r2SCAN predicts that Ag1 Cd1 Cu1 Si1 Te4 (I-4) has a Frohlich parameter (hole) of 0.29 and a Fröhlich α for electrons of 0.14. r2SCAN predicts that MnCu2Au5 (Pbam) has a DOS(EF) (with SOC) of 0.30 per eV per atom. RPA@r2SCAN gives Br1 H1 Se1 Ti1 (R3m) a formation energy per atom of -0.99 eV/atom. r2SCAN predicts that Li5 O5 Os1 (C2/m) has a critical temperature for antiferromagnetic order of 157 K, a mean-field ordering temperature of 771 K, a Curie–Weiss temperature of -674 K, a magnon bandwidth of 170 meV and a speed of the fastest magnons of 97 km/s. r2SCAN gives Pd1 Rh3(110) (P4/mmm) (7.6 Å slab) a work function φ of 5.09 eV. r2SCAN+rVV10 predicts that Cu2 K2 Pa1 Se4 (C2/m) has a magnitude of the Pa spin magnetic moment with spin-orbit coupling of 0.89 μB. r2SCAN+U gives Ac3 K4 O8 Pu1 (R-3m) a Vzz(Ac) of 46.0 ×10²¹ V/m² and a η of the EFG at Ac of 0.28. r2SCAN gives Al1 Ca1 N3 Ti1(100) (Cc) (remark: may be polar) a specific surface energy of 1.71 J m-2.